Calculated properties

crystal  space group  system  functional  work function [eV]
Ti4SiBi2  No. 140  (101) slab, slab thickness = 11.1 Å  r2SCAN meta-GGA  3.78
MoPt2-type Pt2W  -  (001) slab, Pt-terminated, with W beneath  r2SCAN meta-GGA  5.52
AlCo2Ti2  No. 127  (100) slab, slab thickness = 13.5 Å  r2SCAN meta-GGA  3.71
Zr4C3N  R-3m  (01-18) surface  r2SCAN meta-GGA  3.27
Co5B16  No. 51  (101) slab, B-terminated, with B, Co (out of CoB2), B (out of CoB) and B beneath  r2SCAN meta-GGA  5.09
YTe2  P4/nmm  (100) surface, ending in half a plane of YTe2 over YTe2  r²SCAN+rVV10  4.36
ZrHf2C2N  No. 164  (10-10) slab, slab thickness = 5.6 Å  r2SCAN meta-GGA  4.35
V2Ta2C3  No. 12  (100) slab, C-terminated, with Ta beneath  r2SCAN meta-GGA  5.66
Er5Ge3C  No. 193  (10-10) slab, Er-terminated, with ErGeC beneath  r2SCAN meta-GGA  2.65
Fe3MnB4  No. 6  (100) slab, FeB-terminated, with MnB beneath  r2SCAN meta-GGA  4.56
RhHfSi  No. 62  (001) slab, slab thickness = 11.1 Å  MS0  3.72
La3CaO4Se3  No. 38  (010) slab, La3CaO4Se3-terminated, with La3CaO4Se3 beneath  r2SCAN meta-GGA  3.27
zinc-blende BiGa  -  (100) slab  r²SCAN+rVV10  4.30
ZnIr2V  No. 123  (110) slab, slab thickness = 7.9 Å  HSEsol  5.06
Ni8Co4Fe  No. 12  (100) slab, slab thickness = 7.8 Å  DFT (PBEsol)  4.57
HfV2  I4122  (001) surface, ending in half a plane of V over Hf  r2SCAN meta-GGA  3.71